First-principles data

formula, space group, theory, "absorption cross section per particle volume (C_abs/V) for a small sphere immersed in water, 400 to 700 nm [μm²/μm³]", "absorption cross section per particle volume (C_abs/V) for a small sphere immersed in water, 700 to 1350 nm [μm²/μm³]"
Y2Rh, Pnma, r2SCAN, 16, 6.3
SrRh2SiAs, I4mm, r2SCAN, 18, 6.2
MoTi3, Fm-3m, r2SCAN, 14, 5.3
Cu2SF, Imma, r2SCAN, 27, 21